First-principles data

1. BiSb<sub>2</sub>As<sub>5</sub>Te<sub>6</sub> (Pm, #6): HSE volume of the unit cell 404.6 Å³, number of atoms in the cell 14